With SevenNet-0 (machine-learned potential), we obtain for GaZn₃Cu₄Ba₂ (P-4m2) a cell volume V (10 atoms) of 208.9 Å³ and a volume per atom of 20.89 Å³. With r²SCAN, we obtain for Zr2SiN4 (P-6m2) a cell volume V (Z = 1) of 78.82 Å³. Calculations on SnLa₂O₂S₃ (Pnma) with r²SCAN+rVV10 yield a cell volume V (32 atoms) of 654.1 Å³. With r²SCAN, we obtain for stannite ZnCu₂SiTe₄ (I-42m) a cell volume V (Z = 2) of 425.1 Å³. Calculations on CuPd₂Sc (P4/mmm) with r²SCAN yield a cell volume V (Z = 1) of 60.10 Å³. With r²SCAN+SOC, we obtain for beta-W-type InNb₃ a cell volume V of 149.6 Å³ and a number of formula units Z of 2. Calculations on NbZr₂B₆ (P6/mmm) with r²SCAN yield a cell volume V (9 atoms) of 89.19 Å³ and a volume per atom of 9.910 Å³. With DFT-LDA, we obtain for Al₂Ga₅SbAs₆ (R3m) a cell volume V (hexagonal axes) of 967.5 Å³ and a number of formula units Z of 3. With r²SCAN+rVV10, we obtain for AcSb₂ (C2/m) a cell volume V (12 atoms) of 390.5 Å³. Calculations on Al₅CuNi₂ (P2) with r²SCAN yield a cell volume V of 105.1 Å³ and a number of atoms in the cell of 8. With r²SCAN+rVV10, we obtain for K₃RbS₄ (P-3m1) a cell volume V of 243.2 Å³ and a number of atoms in the cell of 8. Calculations on NiLa₂BaO₅ (P-42₁m) with r²SCAN+U+rVV10 yield a cell volume V of 545.4 Å³, a number of atoms in the cell of 36 and a volume per atom of 15.15 Å³. Calculations on CsAs₄N₃O₆ (P6/mmm) with r²SCAN yield a cell volume V of 246.5 Å³ and a number of formula units Z of 1. With GGA-PBEsol, we obtain for tetragonal germanium phosphide a cell volume V of 70.22 Å³, a number of atoms in the cell of 4 and a volume per atom of 17.55 Å³. Calculations on Be₂Cu₃B₃Te₈ (P222₁) with r²SCAN+rVV10 yield a cell volume V of 695.4 Å³ and a number of atoms in the cell of 32. With BLYP, we obtain for iridium trisilicide (P6₃mc) a cell volume V (Z = 2) of 137.2 Å³. Calculations on Zn₂PbCs₂S₄ (C2/m) with r²SCAN yield a cell volume V of 502.1 Å³, a number of atoms in the cell of 18 and a volume per atom of 27.89 Å³. With GGA-PBE, we obtain for PdIrRe₆ (P-6m2) a cell volume V of 118.4 Å³ and a number of atoms in the cell of 8. With GGA-PBEsol, we obtain for Ni8CuAu3 (P-6m2) a cell volume V of 149.2 Å³ and a number of formula units Z of 1. With GGA-PBE, we obtain for Ni2Ge (P63/mmc) a cell volume V (Z = 2) of 71.72 Å³. With r²SCAN, we obtain for Re₄B₃ (Pnma) a cell volume V (Z = 4) of 305.2 Å³ and a volume per atom of 10.90 Å³. Calculations on ReNbS₄ (P-6m2) with r²SCAN+D3(BJ) yield a cell volume V (Z = 1) of 111.0 Å³ and a volume per atom of 18.49 Å³. With r²SCAN+rVV10, we obtain for InSbTe₃ (P2₁/m) a cell volume V (Z = 2) of 321.9 Å³. With SevenNet-0 (machine-learned potential), we obtain for Pt₅La₂Si₂ (P4/mmm) a cell volume V of 168.6 Å³ and a number of atoms in the cell of 9. Calculations on Al₄InP₅ (I-4) with HSE yield a cell volume V of 428.4 Å³, a number of atoms in the cell of 20 and a volume per atom of 21.42 Å³. With r²SCAN, we obtain for CaZnF4 (Cmc21) a cell volume V of 307.0 Å³, a number of atoms in the cell of 24 and a volume per atom of 12.79 Å³. Calculations on Ru₃NaO₈ (P-3m1) with r²SCAN yield a cell volume V (Z = 1) of 149.9 Å³. Calculations on tetragonal dichromium boride with r²SCAN yield a cell volume V of 110.5 Å³ and a number of formula units Z of 4. Calculations on V2MoWS8 (Pmm2) with rVV10 yield a cell volume V (12 atoms) of 218.0 Å³ and a volume per atom of 18.17 Å³. With DFT-LDA, we obtain for SnGeSeTe (Pm) a cell volume V of 107.3 Å³, a number of formula units Z of 1 and a volume per atom of 26.83 Å³. With r²SCAN, we obtain for AlInPt (P4/nmm) a cell volume V (Z = 2) of 116.7 Å³. Calculations on GaLuN₂ (P4/mmm) with PET-MAD-S 1.6 (machine-learned potential) yield a cell volume V of 46.24 Å³ and a number of atoms in the cell of 4.